DFT results

crystal & space group & system & theory & energy in RPBE above the mixture of its competing phases [meV per atom] \\
\hline
CoTiO$_{5}$H$_{3}$ & No. 1 & compare: mixture & RPBE against the same mixture & 41 \\